NaBiCl4 (space group C2/c) / r2SCAN+rVV10 / unit cell volume 712.1 Å³ / number of formula units Z 4 / volume per atom 29.67 Å³
lanthanum palladium phosphide LaPdP (space group P6_3/mmc, #194) / r²SCAN / unit cell volume (6 atoms) 126.7 Å³
intermetallic TiCrRu5Ir (space group Amm2, #38) / AM05 / unit cell volume (Z = 2) 213.8 Å³ / volume per atom 13.36 Å³
Ge3As2Te6 (space group R-3m) / r2SCAN+D4 / unit cell volume (hexagonal axes, Z = 3) 898.3 Å³
cesium rubidium yttrium fluoride Cs2RbYF6 (space group Fm-3m, #225) / GGA-PBE / unit cell volume 940.6 Å³ / number of formula units Z 4 / volume per atom 23.51 Å³
WMoTe4 (space group P-6m2) / r²SCAN / unit cell volume 161.9 Å³ / number of atoms in the cell 6
La10Bi8O27 (space group P1) / r²SCAN / unit cell volume (45 atoms) 817.7 Å³
intermetallic Ca2CoPdZn (space group Imm2, #44) / PET-OMat-S (machine-learned potential) / unit cell volume 204.0 Å³ / number of formula units Z 2 / volume per atom 20.40 Å³
intermetallic TaZn2 (space group Fd-3m, #227) / GGA-PBEsol / unit cell volume 344.8 Å³ / number of formula units Z 8
intermetallic NiZn2Al (space group P6_3/mmc, #194) / PET-OMat-S (machine-learned potential) / unit cell volume 112.3 Å³ / number of atoms in the cell 8
InS2BrO8 (space group C2/m) / r²SCAN / unit cell volume (24 atoms) 393.8 Å³ / volume per atom 16.41 Å³
MnTlSn (space group I4mm) / HSE (remark: doubtful: it relaxed to a cell whose proportions differ from the given one's by over 8%) / unit cell volume 148.1 Å³ / number of formula units Z 2
lithium barium calcium antimonide Li2BaCaSb2 (space group P-3m1, #164) / MACE-MPA-0 (machine-learned potential) / unit cell volume 167.6 Å³ / number of formula units Z 1
intermetallic WRuCoPd (space group Pmmm, #47) / HSE / unit cell volume (Z = 1) 55.10 Å³
TaNb3O6 (space group R-3) / r²SCAN / unit cell volume (hexagonal axes) 820.2 Å³ / number of atoms in the cell 60 / volume per atom 13.67 Å³
Cs2VOF5 (space group I4mm, #107) / vdW-DF-cx / unit cell volume (Z = 2) 354.7 Å³